Calculated properties

According to PBE, Gd₂MnCl (P3m1, trigonal) has a maximum on-site magnetic moment of 7.41 μB, a magnetisation μ_0M of 0.83 T, an unsigned degree of spin polarisation at E_F of 7 % and an E(lowest non-FM order) − E(FM) of -1 meV per magnetic atom. At the r2SCAN level, EuNbO₄ (I4₁/amd, tetragonal) (remark: the magnetic order is undecided) shows a maximum on-site magnetic moment of 5.92 μB, a magnetisation μ_0M of 0.77 T and an E(lowest non-FM order) − E(FM) of 1 meV per magnetic atom. At the r2SCAN+U level, NiMoO(PO₄) (C2/c, monoclinic) shows a maximum on-site magnetic moment of 1.73 μB, a magnetisation μ_0M of 0.00 T and an E(lowest non-FM order) − E(FM) of -31 meV per magnetic atom. According to HSE06, KRuO₃ (R3̄, rhombohedral) has a maximum on-site magnetic moment of 1.54 μB, a magnetisation μ_0M of 0.00 T and an E(lowest non-FM order) − E(FM) of -496 meV per magnetic atom. At the r2SCAN level, NaLa₃Zn₄I₂ (R3̄m, rhombohedral) shows a maximum on-site magnetic moment of 0.05 μB, a magnetisation μ_0M of 0.00 T, an unsigned degree of spin polarisation at E_F of 17 % and an E(lowest non-FM order) − E(FM) of 14 meV per magnetic atom. At the PBE level, Pa3USb5 (P63/mcm) shows a maximum on-site magnetic moment of 2.37 μB, a magnetisation μ_0M of 0.32 T, an unsigned degree of spin polarisation at E_F of 49 % and an E(lowest non-FM order) − E(FM) of 11 meV per magnetic atom. According to r2SCAN, EuPO4 (I41/amd) (remark: the magnetic order is undecided) has a maximum on-site magnetic moment of 5.97 μB, a magnetisation μ_0M of 0.92 T and an E(lowest non-FM order) − E(FM) of 0.0 meV per magnetic atom. At the r2SCAN level, MgV₂Mo (Fm3̄m, cubic) shows a maximum on-site magnetic moment of 2.01 μB, a magnetisation μ_0M of 0.00 T and an unsigned degree of spin polarisation at E_F of 0.0 %. According to r2SCAN, TaVMn (Amm2) has a maximum on-site magnetic moment of 2.45 μB, a magnetisation μ_0M of 0.00 T, an unsigned degree of spin polarisation at E_F of 0.0 % and an E(lowest non-FM order) − E(FM) of -24 meV per magnetic atom. According to PBEsol, Ni₂MnF₆ (P4₂/mnm, tetragonal) has a maximum on-site magnetic moment of 3.98 μB, a magnetisation μ_0M of 0.00 T and an E(lowest non-FM order) − E(FM) of -118 meV per magnetic atom. According to r2SCAN, CsCr₃Bi₅ (Amm2, orthorhombic) has a maximum on-site magnetic moment of 3.46 μB, a magnetisation μ_0M of 0.00 T, an unsigned degree of spin polarisation at E_F of 0.0 % and an E(lowest non-FM order) − E(FM) of -118 meV per magnetic atom. At the r2SCAN level, UCoB2 (Pnma) shows a maximum on-site magnetic moment of 1.64 μB, a magnetisation μ_0M of 0.63 T, an unsigned degree of spin polarisation at E_F of 57 % and an E(lowest non-FM order) − E(FM) of 30 meV per magnetic atom.